| compound | space group | functional | result |
|---|---|---|---|
| MgAu₂GeO₄ | I4̄ | optB88-vdW | DOS within ~0.2 eV of EF 0.413 states/eV per atom |
| Mn₂CoPt₉ | P4/mmm | r2SCAN | N(EF) with SOC 0.77 per eV per atom; cohesive energy per atom with spin-orbit coupling (SOC) 5.15 eV per atom |